Calculated properties

With r²SCAN, we obtain for KYTiO$_{4}$ [Pbcm] a mean electron mass of 0.92 electron masses.
Calculations on BiSbO$_{4}$ (bismuth antimonate) [I4$_{1}$/amd] with LDA (remark: doubtful) yield a mean electron mass of 1.26 electron masses.
With r2SCAN+rVV10, we obtain for FrSbCl$_{6}$ [C2/c] a mean electron mass of 2.20 electron masses.
Calculations on C$_{3}$H$_{7}$MgNO$_{7}$ [P2$_{1}$2$_{1}$2$_{1}$] with r2SCAN+rVV10 yield a mean electron mass of 5.80 electron masses.
With r2SCAN+D4, we obtain for CH$_{6}$N$_{4}$O$_{4}$ [P2$_{1}$/c] (at 4 GPa) (remark: doubtful) a mean electron mass of 3.93 electron masses.
Calculations on KFeAlH6 [P312] with TASK yield a mean electron mass of 1.45 electron masses.
With r²SCAN, we obtain for Mg$_{3}$AlSb$_{3}$ [Pnma] a mean electron mass of 0.42 electron masses.
Calculations on VP$_{2}$O$_{7}$ [Fdd2] with r2SCAN+U yield a mean electron mass of 7.90 electron masses.
With vdW-DF, we obtain for Sb2S2Se [R3m] a mean electron mass of 0.21 electron masses.
Calculations on LiHg$_{2}$InS$_{4}$ [I-4] with r²SCAN yield a mean electron mass of 0.18 electron masses.
With LDA, we obtain for ZnAlNO [Pmc2$_{1}$] a mean electron mass of 0.26 electron masses.
Calculations on scandium aluminum selenide (ScAlSe₃) [Pnma, no. 62] with r2SCAN+rVV10 yield a mean electron mass of 1.80 electron masses.
Calculations on Sr$_{2}$CdI$_{6}$ [P-31m] with r2SCAN+rVV10 yield a mean electron mass of 0.53 electron masses.
Calculations on Ag$_{2}$Ga$_{2}$STe$_{3}$ [C2] with GGA-PBEsol yield a mean electron mass of 0.06 electron masses.
Calculations on CsHgTlCl$_{6}$ [P312] (+3% uniaxial strain along [11-20], other dimensions held) with MVS yield a mean electron mass of 1.10 electron masses.
Calculations on MgZn3STe3 [Amm2] with GGA-PBEsol yield a mean electron mass of 0.10 electron masses.